First-principles data

Within r2SCAN meta-GGA, FeCo7 (Fm-3m) is found to have a density ρ of 8.90 g/cm3, a cohesive energy of 4.71 eV/atom and a density of states at the Fermi energy of 0.59 per eV per atom.
Within r2SCAN meta-GGA, W2CrCu3 (P1) is found to have a density ρ of 12.58 g/cm3, an energy above the lowest-energy combination of other phases of 87 meV per atom, a cohesive energy of 5.10 eV/atom and a density of states at the Fermi energy of 0.33 per eV per atom.
amorphous La95Zr5 oxide was studied in r2SCAN+rVV10 (remark: a learned potential made the glass), where its density ρ equals 6.098 g/cm3, its Young's modulus (Y) equals 75.042 GPa, its mean number of nearest neighbours around a cation equals 6.221, its mean bond distance equals 2.430 Å and its formation energy equals -3.651 eV/atom.
Within r2SCAN+rVV10, glassy Ge21Se79 (remark: a learned potential made the glass) is found to have a density ρ of 4.176 g/cm3, a Young's modulus (Y) of 13.738 GPa, a ⟨CN⟩ of 2.417, a mean bond distance of 2.375 Å and a formation energy of -0.104 eV/atom.
Within HSE06 hybrid DFT, CsClF (I4/mmm) is found to have a density ρ of 3.511 g/cm3, an avg. NN distance rNN of 2.478 Å, a lattice parameter a of 4.286 Å, a cell parameter along the c axis of 19.29 Å and an average Cl-site bond length (2 nearest neighbors) of 2.249 Å.
Within r2SCAN+rVV10, glassy Si0.72Zr0.22Mg0.06OxNy (N/(N+O) = 0.36) (remark: a learned potential made the glass) is found to have a density ρ of 3.336 g/cm3, a Young's modulus (Y) of 124 GPa, a mean number of nearest neighbours around a cation of 4.42, a mean bond distance of 1.833 Å and a formation energy of -2.35 eV/atom.
Within r2SCAN meta-GGA, Mo2Rh12SnGe (I4/mmm) is found to have a density ρ of 11.74 g/cm3, an avg. NN distance rNN of 2.685 Å, a lattice parameter a of 5.447 Å, a cell parameter along the c axis of 15.43 Å, an average distance between Sn and its 12 nearest neighbours of 2.767 Å and an average distance between Ge and its 12 nearest neighbours of 2.746 Å.
Within r2SCAN+rVV10, NbCo2As3 (P21/c) is found to have a density ρ of 7.91 g/cm3, an energy above the lowest-energy combination of other phases of 188 meV per atom, a cohesive energy of 4.56 eV/atom and a density of states at the Fermi energy of 0.55 per eV per atom.
Within r2SCAN meta-GGA, monoclinic InGaO3 is found to have a density ρ of 6.26 g/cm3 and a cohesive energy of 4.72 eV/atom.
Cu3InO6 (P-3m1) was studied in r2SCAN meta-GGA, where its density ρ equals 6.07 g/cm3, its energy above the lowest-energy combination of other phases equals 100 meV per atom, its cohesive energy equals 3.94 eV/atom and its density of states at the Fermi energy equals 0.04 per eV per atom.
Within r2SCAN meta-GGA, Nd5Co21B4 (P6/mmm) is found to have a density ρ of 8.49 g/cm3, an energy above the lowest-energy combination of other phases of 70 meV per atom and a density of states at the Fermi energy of 0.75 per eV per atom.
ZrPdHg (Pnma) was studied in r2SCAN meta-GGA, where its density ρ equals 11.67 g/cm3, its energy above the lowest-energy combination of other phases equals 28 meV per atom, its cohesive energy equals 3.90 eV/atom and its density of states at the Fermi energy equals 0.43 per eV per atom.